First-principles data

formula	space group	method	result
TiAu₂ intermetallic	I4/mmm	AM05	unit cell volume 98.16 Å³; number of atoms in the cell 6
Fe₅Ni₄ intermetallic	I4/mmm	r2SCAN	unit cell volume 203.8 Å³; number of atoms in the cell 18; volume per atom 11.32 Å³
TiNbSe (titanium niobium selenide)	P4/nmm	LDA	volume of the unit cell (6 atoms) 103.6 Å³
Rb2CdF4	I4/mmm	SevenNet-0 (machine-learned potential)	unit cell volume 287.1 Å³; number of atoms in the cell 14
GaIn₃As₃Sb	Amm2	LDA	unit cell volume (16 atoms) 444.3 Å³
Fr₃NpCl₆ (francium neptunium chloride)	C2/m	r2SCAN+U	volume of the unit cell 842.2 Å³; number of formula units Z 2; volume per atom 42.11 Å³
AgTmGe2S4	Pm	r2SCAN+rVV10	volume of the unit cell 165.1 Å³; number of formula units Z 1
B2 cesium hydride	-	vdW-DF-C09	unit-cell volume 51.86 Å³; number of formula units Z 1
Sn₃Ge₃Se₄Te₂	Cm	PET-OMAD-S (machine-learned potential)	volume of the unit cell (Z = 2) 618.9 Å³
LaTh3Zn2	Fmm2	r2SCAN	volume of the conventional unit cell 653.1 Å³; number of formula units Z 4
CuZrSbO5	P21/c	r2SCAN+rVV10	volume of the conventional unit cell 369.6 Å³; number of atoms in the cell 32; volume per atom 11.55 Å³
In₅As₄Sb	I4̄	GFN1-xTB (tight binding)	unit cell volume (20 atoms) 585.6 Å³